DFT results

formula  symmetry  method  result  lab value
MgCd2ZnSe4  I-4  r2SCAN+rVV10  S_vib at 50 K 51.2 J/(mol K); S_vib at 100 K 124.0 J/(mol K); S_vib at 200 K 234.4 J/(mol K); S_vib at 298 K 308.0 J/(mol K); S_vib at 600 K 443.2 J/(mol K); S_vib at 1000 K 544.8 J/(mol K)  -
MgNiSn2  Cmmm  PBEsol+DMFT  Sommerfeld coefficient γ 3.560 mJ/(mol K²)  -
Bi2GeO5  Cmc21  r2SCAN+rVV10, harmonic  upper-to-lower edge frequency ratio of the lowest phonon band gap (r2SCAN, 1 if no gap) 1.24; zero-point energy (r2SCAN) 59.0 meV per atom; S_vib(298 K, r2SCAN) 198.4 J/(mol K)  -
Ti2Cu3  Cmcm  r2SCAN  ΔE_hull 23 meV per atom; cohesive energy (E_coh) 4.32 eV atom⁻¹; total density of states (TDOS) at E_F 0.47 per eV per atom; unenhanced Sommerfeld coefficient γ 5.60 mJ/(mol K²); D_calc 7.01 g/cm^3  -
AlB2-type tantalum diboride (TaB2)  -  r2SCAN, quasi-harmonic to first order, at constant pressure, with the electrons' part, if any  heat capacity at constant pressure at 300 K (r2SCAN) 51.0 J/(mol K)  heat capacity = 48.12 J/(mol K) (AlB2 type)
Mg5Pt6Zn  Cmmm  r2SCAN  ΔE_hull 0.0 meV per atom; cohesive energy (E_coh) 4.54 eV atom⁻¹; total density of states (TDOS) at E_F 0.20 per eV per atom; unenhanced Sommerfeld coefficient γ 5.8 mJ/(mol K²); D_calc 12.36 g/cm^3; SOC-corrected formation energy -0.830 eV atom⁻¹  -
iron tetranitride (FeN4)  P-1  PBEsol+DMFT  Sommerfeld coefficient γ 5.795 mJ/(mol K²)  -
Ba6N3HCl2  P-3m1  r2SCAN+rVV10  isochoric heat capacity C_V at T = 50 K 120 J/(mol K); isochoric heat capacity C_V at T = 100 K 202 J/(mol K); isochoric heat capacity C_V at T = 200 K 256 J/(mol K); isochoric heat capacity C_V at T = 298 K 275 J/(mol K); isochoric heat capacity C_V at T = 600 K 293 J/(mol K); isochoric heat capacity C_V at T = 1000 K 296 J/(mol K)  -